We ran r2SCAN+U on monoclinic La2ZnFeO6 (space group No. 14) and found that its net magnetic moment is 4.0 μB/formula unit. We ran r2SCAN on LaFe2Si2 (space group I4/mmm) and found that its net moment per formula unit is 0.00 μB. We ran r2SCAN on monoclinic Co6Ni2SiGe3 (space group No. 6) (remark: another spin order may be lower) and found that its magnetic moment is 4.99 μB/formula unit. When rhombohedral Sc2AsTe (space group No. 166) is calculated with r2SCAN+rVV10, the magnetic moment per formula unit is 0.00 μB. When tetragonal YCuAs2 (space group No. 129) is calculated with r2SCAN, the total spin moment is 0.00 μB/formula unit. When orthorhombic PdSbO4 (space group No. 65) is calculated with r2SCAN, the total magnetic moment per formula unit is 0.00 μB. We ran PBE on cubic Cs2NaGaF6 (space group No. 225) and found that its net magnetic moment is 0.00 μB per formula unit. We ran r2SCAN on NbMnNi2 (space group I4/mmm) (remark: another spin order may be lower) and found that its net moment is 2.80 μB/formula unit. When tetragonal NiPt3 (space group No. 129) is calculated with MS2 (remark: another spin order may be lower), the magnetic moment per formula unit is 1.06 μB. When monoclinic MnPtGeSi (space group No. 4) is calculated with r2SCAN (remark: another spin order may be lower), the magnetic moment is 2.22 μB/formula unit. When tetragonal KNi2S2 (space group No. 139) is calculated with r2SCAN, the total magnetic moment per formula unit is 2.80 μB. We ran r2SCAN on orthorhombic In2Si (space group No. 63) and found that its net moment is 0.00 μB/formula unit.